crystal; symmetry; case; method; remark; result; expt.
La2BiSb4; P-4m2; -; r²SCAN+rVV10; -; theoretical band gap including spin-orbit coupling 0.00 eV; -
monoclinic nickel dihydroxide; Cm; -; r²SCAN+U; -; "convex hull distance ΔE_hull 0.0 meV per atom; ρ 4.10 g/cc"; Ni(OH)2 (P-3m1): density = 3.94 g/cm³ (X-ray)
trigonal Rb3Ce(BO3)2; P-3m1; -; r²SCAN+U; -; cell volume per atom 17.1 Å³ per atom; -
orthorhombic CsLuMnSe3; Cmcm; -; r²SCAN + SOC; -; "magnetocrystalline anisotropy coefficient 0.14 MJ/m³; magnetic anisotropy energy (MAE) 0.15 meV per magnetic atom"; -
Sc6Sn2Si; P-62m; -; r²SCAN; -; "resistivity–mean free path product along the worst axis 93.8 ×10⁻¹⁶ Ω m²; degree of transport spin polarisation 77 %"; -
monoclinic LaYNi; P21/m; -; r²SCAN; -; "ε_2 at 3 eV excluding the intraband (Drude) term 12; ε_2 at 5 eV excluding the intraband (Drude) term 5.6"; -
tetragonal Mg4AlSn; P4/mmm; -; HSE; -; near-Fermi-level density of states (DOS, window half-width ≈ 0.2 eV) 0.262 states/eV per atom; -
rhombohedral PZT 50/50; R3m; Cr_{i}; r²SCAN with HSE06 band edges; further charges may be stable; "number of unpaired electrons in the +6 charge state 0.00; number of unpaired electrons in the +5 charge state 1; number of unpaired electrons in the +4 charge state 2; number of unpaired electrons in the +3 charge state 3; number of unpaired electrons in the +2 charge state 4"; -
rhombohedral LuGaAl2S6; R3m; -; GGA-PBEsol; doubtful; "average ε_∞ 6.154; long-wavelength index of refraction (isotropic average) 2.481"; -
hexagonal LiHoGe; P-62m; -; r²SCAN; -; bulk elastic modulus 66 GPa; -
orthorhombic MnU2N3; Immm; -; r²SCAN; -; D(E_F) with spin-orbit interaction 0.51 per eV per atom; -
tetragonal Ni6As; P4/mmm; -; r²SCAN; -; maximum integrated spin magnetization within an atomic sphere 0.99 μ_B; -
NaAgMnBr4; Imma; -; r²SCAN+U+rVV10; -; "AFM ordering temperature (T_N) 1.3 K; mean-field critical temperature 3.3 K; Curie-Weiss temperature θ_CW -10 K; total magnon bandwidth W_mag 0.60 meV"; -
amorphous Zr53Ta47 oxide; -; -; r²SCAN+rVV10; a learned potential made the glass; "mass density 6.706 g/cc; modulus of elasticity 109.633 GPa; average cation coordination 6.117; mean bond distance 2.062 angstrom; energy of formation ΔE_f -3.343 eV atom⁻¹"; -
LiRuO4; Cmcm; -; r²SCAN; -; "Curie point T_c 97 K; mean-field critical temperature 156 K; Curie-Weiss temperature θ_CW 156 K; total magnon bandwidth W_mag 157 meV"; -
Li3NbO4; I-42m; -; MS1; doubtful; orientationally averaged effective hole mass (harmonic average) 2.220 mₑ; -
triclinic Bi2S6O21; P-1; H_{i}; HSE; -; "(+/-) level relative to the valence band maximum 3.37 eV; (+/-) level's depth below the conduction band minimum 2.65 eV"; -
tetragonal Cu2InBS4; I-4; -; r²SCAN; without LO-TO splitting; highest-frequency Γ mode without LO–TO splitting 583 cm^-1; -
tetragonal CuBe2GaS4; I-42m; -; PBE0; -; "theoretical lowest direct bandgap 4.31 eV; ρ 3.52 g/cc; energy above the convex hull of competing phases 32 meV per atom"; -
orthorhombic K4Li3Tl2Ga3F18; Immm; -; r²SCAN; -; bulk elastic modulus 54 GPa; -
rhombohedral Ti3MoCu3; R3m; -; r²SCAN; -; "unit-cell edge length a 2.781 angstrom; c-axis lattice parameter 46.12 angstrom; ρ 6.941 g/cc; average nearest-neighbor distance ⟨d_NN⟩ 2.637 angstrom; shortest Cu–X distance (X in the first shell) 2.507 angstrom; distance from Cu to its farthest first-shell neighbor 2.781 angstrom"; -
rhombohedral PaOBr2; R3m; -; r²SCAN+rVV10; -; "ε_2 at 0.5 eV excluding the intraband (Drude) term 7.8; ε_2 at 0.75 eV excluding the intraband (Drude) term 17; ε_2 at 1 eV excluding the intraband (Drude) term 6.4; ε_2 at 1.25 eV excluding the intraband (Drude) term 0.79; ε_2 at 1.5 eV excluding the intraband (Drude) term 0.31; ε_2 at 2 eV excluding the intraband (Drude) term 0.02"; -
tetragonal LaInOSe2; P4/nmm; mobile electrons; r²SCAN + SOC; The undoped crystal's own electrons and holes change the coefficient by 10 μV/K or more up to 10¹⁸ per cm³ at 900 K, and the second set's often at heavier doping and lower temperature too. Those values hang on the gap, and on giving electrons and holes the same relaxation time. r2SCAN usually makes a gap too narrow. HSE06 gives these bands a gap of 1.59 eV; "(S²σ/τ)_max at room temperature 6.2 ×10¹⁰ W/(m K² s); (S²σ/τ)_max at T = 600 K 21 ×10¹⁰ W/(m K² s); (S²σ/τ)_max at T = 900 K 42 ×10¹⁰ W/(m K² s)"; -
monoclinic Na3UNp2N6; C2/m; -; r²SCAN; -; formation energy -1.17 eV atom⁻¹; -